Computed values

Crystal  Space group  Method  Remark  Result
cubic ordered Hf₀.₅Ti₀.₅V₂  No. 216  r2SCAN meta-GGA  without LO-TO splitting  highest phonon wavenumber at q = 0 (without LO–TO splitting) 274 cm-1
Ca2Co2Ni15  R-3m  r2SCAN meta-GGA  -  average QTAIM charge of Ca 1.37 e; average QTAIM charge of Co 0.20 e; average QTAIM charge of Ni -0.21 e